{"formula": "LaYO3", "sg": "#11", "xc": "r²SCAN", "specific heat at 300 K [J/(g K)]": 0.379}
{"formula": "HfSiO4", "sg": "#141", "xc": "r²SCAN", "specific heat at 300 K [J/(g K)]": 0.370}
{"formula": "SrTa4O11", "sg": "#182", "xc": "r²SCAN", "specific heat at 300 K [J/(g K)]": 0.307}